Cs2OsO3 (space group P63/mmc) by r2SCAN+rVV10 shifted to the HSE06 gap → optical absorption edge at 1 μm⁻¹ (direct transitions only) 3.20 eV, calculated absorption edge offset above Eg 0.00 eV, optical absorption edge at 10 μm⁻¹ (direct transitions only) 3.22 eV, α at 589 nm (direct transitions only) 0.00 per μm, ideal solar cell efficiency for a 0.5 μm thick absorber with direct absorption only 0.8 %
BeMgSe2 (space group Cm) by r2SCAN shifted to the HSE06 gap → optical absorption edge at 1 μm⁻¹ (direct transitions only) 4.01 eV, calculated absorption edge offset above Eg 0.30 eV, optical absorption edge at 10 μm⁻¹ (direct transitions only) 4.94 eV, α at 589 nm (direct transitions only) 0.00 per μm, ideal solar cell efficiency for a 0.5 μm thick absorber with direct absorption only 0.0 %
Pm-3m MgAg(110) on Fm-3m CaO(100), coincidence cell 2 by r2SCAN+rVV10 with HSE06 band edges (remark: this method failed a lab check: a barrier's change between two metals on one substrate) → Schottky barrier height for electrons 1.95 eV, Schottky barrier height for holes 3.37 eV
Ni6IrPt (space group P4/mmm) by DFT (r2SCAN) → compression modulus 230 GPa